Computed values

At the SevenNet-l3i5 (machine-learned potential) level, Ni3Co2Fe3 (P4mm) shows a bulk modulus of 184 GPa.
According to r2SCAN, Ta4C3SCl (R3m) has a bulk modulus of 86 GPa.
At the PBE level, PrRu4P12 (Im-3) shows a bulk modulus of 164 GPa. In experiments on it, the bulk modulus is 207 GPa (filled skutterudite).
According to r2SCAN, Al2Ni4Ti3 (P-3m1) has a bulk modulus of 165 GPa.